KMnScTe₃ in Cmcm, #63 by r2SCAN+rVV10 -> calculated E_gap 1.32 eV
Fe₃CoPd₂Ni₆ in P4mm, #99, +1.5% biaxial strain in the (110) plane, other dimensions held by r²SCAN -> calculated E_gap 0.00 eV
Sr₆RhPd₂ in P2₁/c, #14 by r²SCAN -> minimum strontium–rhodium bond distance d_min 2.85 Å, minimum strontium–palladium bond distance d_min 3.08 Å
Sr₂Ag₃In in Cm, #8, at 1 GPa by HSEsol+SOC -> mean density of states in a window of roughly ±0.2 eV centred on EF 0.474 states/eV per atom
Na₃GaCr₂Se₆ in C2/m, #12 by r²SCAN -> selenium 4p band centre (filled states only, valence band top at zero) -2.34 eV
TiZnInGa in Pmmm by r²SCAN (remark: metallic, and in good metals electrons carry most of the heat) -> electronic thermal conductivity κe at room temperature estimated using the Wiedemann-Franz law 76 W/m-K, B/G ratio 1.65, longitudinal acoustic velocity 5.04 km s⁻¹, shear wave velocity 2.92 km s⁻¹, vm 3.24 km s⁻¹, characteristic Debye temperature Θ 377 K, theoretical minimum κL 0.93 W/m-K
TiRu₃Ga₂ in P4/mmm, #123 by r²SCAN -> plasma frequency 5.54 eV, rms electron group velocity at EF 4.91 ×10⁵ m/s, ρλ 9.20 ×10⁻¹⁶ Ω m², lowest free-carrier plasma energy 4.93 eV, Drude plasma energy (maximum over directions) 5.82 eV, ρ0λ along the best axis 8.78 ×10⁻¹⁶ Ω m²
tetragonal Mo₂B(101) on pyrochlore La₂Zr₂O₇(110) by r2SCAN+rVV10 -> shortest distance across the interface 1.98 Å, interfacial dipole energy 1.22 eV
ZnAlF₅·2H₂O in Imma, #74 by r²SCAN (remark: without LO-TO splitting) -> ω_max(Γ) 3614 cm-1
CaCu4Au in P-6m2, (10-10) surface by r²SCAN -> γ_surf 1.19 J/m^2
Cr₂RhWO₈ in Cmmm, #65 by r2SCAN+U -> main component Vzz of the EFG tensor at Cr 3.29 ×10²¹ V/m², asymmetry parameter of the electric field gradient at Cr 0.60, magnitude of the Cr quadrupole coupling constant 11.9 MHz, highest pure quadrupole resonance frequency of chromium 6.30 MHz, main component Vzz of the EFG tensor at Rh 7.93 ×10²¹ V/m², asymmetry parameter of the electric field gradient at Rh 0.80
BaB2O4 in R-3c, at 300 K by r²SCAN -> median group velocity of heat-carrying phonons 2.2 km s⁻¹